Calculated properties

When Li(O₂)₄ (P2/m, No. 10) is calculated with r2SCAN+rVV10, the one-dimensional rms displacement of Li atoms at 298 K is 0.169 Å and the one-dimensional rms displacement of O atoms at 298 K is 0.169 Å.